Simulation summary

At the r²SCAN level, zirconium palladium silicide (Zr2PdSi2) (No. 12) shows an energy above the convex hull of 34 meV per atom, a cohesive energy of the solid of 5.95 eV/atom, a D(E_F) of 0.42 per eV per atom, a band-structure Sommerfeld coefficient γ_band of 4.90 mJ/(mol K²) and a density of 6.71 g/cm3.